{"compound": "Hf5NbRu6", "space_group": "Immm", "method": "DFT (r2SCAN)", "formation energy [eV per atom]": -0.75}
{"compound": "NiZrGe half-Heusler", "method": "HSE06 + spin-orbit coupling", "undoped carriers of each sign (600 K) [per cm³]": 6.1e+16, "undoped carriers of each sign (900 K) [per cm³]": 1.6e+18}
{"compound": "tetragonal BeCd3S4", "space_group": "I-42m, #121", "system": "S_i defect, in the growth environment that most promotes this defect", "method": "r²SCAN with HSE06 band edges", "formation energy with Fermi level at valence band top (charge +3) [eV]": 1.31, "formation energy with Fermi level at valence band top (charge +2) [eV]": 0.82, "formation energy with Fermi level at valence band top (charge +1) [eV]": 0.95, "formation energy with Fermi level at valence band top (charge 0) [eV]": 1.60, "formation energy with Fermi level at valence band top (charge -2) [eV]": 7.29}
{"compound": "rhombohedral CsCmPo2", "space_group": "R-3m, #166", "method": "r²SCAN+rVV10 shifted to the HSE06 gap", "refractive index at 589 nm (across c)": 3.42, "refractive index at 589 nm (along c)": 2.91}
{"compound": "YVO4(100) grown on GeSb2Te4(0001)", "method": "r²SCAN+rVV10 with HSE06 band edges", "valence offset (film less substrate) [eV]": -3.96, "conduction offset (film less substrate) [eV]": 0.268}
{"compound": "hexagonal Sn3PtNi2La3", "space_group": "P-62m, #189", "method": "DFT (r2SCAN)", "remark": "metallic, and in good metals electrons carry most of the heat", "bulk over shear modulus": 1.95, "longitudinal sound speed [km/s]": 4.16, "transverse sound speed [km/s]": 2.30, "mean sound speed [km/s]": 2.56, "Debye temperature [K]": 269, "minimum lattice thermal conductivity [W/(m K)]": 0.61}
{"compound": "BaAuF6", "space_group": "P-1", "method": "r²SCAN shifted to the HSE06 gap", "refractive index at long wavelengths": 1.80, "electronic permittivity": 3.25, "refractive index at 589 nm": 1.90, "birefringence at long wavelengths": 0.183, "birefringence at 589 nm": 0.340, "onset of direct absorption at 1 per μm [eV]": 2.65}
{"compound": "Co2Si(001)/Sr2SnS4(010)", "method": "r²SCAN+rVV10", "shortest distance across [Å]": 2.09, "interface dipole [eV]": 0.977}
{"compound": "MgZnTe2", "space_group": "Pmn21", "system": "electrons", "method": "HSE06 + spin-orbit coupling", "highest power factor over relaxation time (with a coefficient of at least 100 microvolt per K, 300 K) [×10¹⁰ W/(m K² s)]": 3.9, "highest power factor over relaxation time (with a coefficient of at least 100 microvolt per K, 600 K) [×10¹⁰ W/(m K² s)]": 21}
{"compound": "rhombohedral Ga7InSb8", "space_group": "R3m, #160", "method": "PET-OMat-S+D3(BJ) (machine-learned potential)", "formation energy [eV per atom]": -0.07}
{"compound": "Ni3O4", "space_group": "Fd-3m", "method": "DFT (r2SCAN)", "net magnetic moment [μB per atom]": 0.00}
{"compound": "Ta8N", "space_group": "P42/mnm", "method": "DFT (r2SCAN)", "width of hyperbolic range [eV]": 0.00, "mean interband ε2 from 800 to 2500 nm": 34}
{"compound": "tetragonal InY3N4", "space_group": "I4/mmm, #139", "method": "DFT (r2SCAN)", "hole mass in the heaviest direction [mₑ]": 0.73, "holes' distance to the next band at their edge [eV]": 0.02, "holes' least distance to the next band, among the states near their edge [eV]": 0.00, "distance from the holes' edge to the other spin's [eV]": 0.00}
{"compound": "tetragonal ZnTaTi2", "space_group": "P4/mmm, #123", "method": "DFT (r2SCAN)", "mean Bader basin volume (Ti) [Å³]": 12.3, "mean Bader basin volume (Ta) [Å³]": 23.1, "mean Bader basin volume (Zn) [Å³]": 19.4}
{"compound": "orthorhombic OsYB2", "space_group": "Pnma, #62", "method": "DFT (r2SCAN)", "interband ε2 (0.5 eV)": 60, "interband ε2 (0.75 eV)": 26, "interband ε2 (1 eV)": 16, "interband ε2 (1.25 eV)": 16, "interband ε2 (1.5 eV)": 21, "interband ε2 (2 eV)": 19}
{"compound": "Mg2CuAlSe4", "space_group": "I-4", "system": "at 6 GPa", "method": "DFT-PBEsol", "volume [Å³ per atom]": 21.7}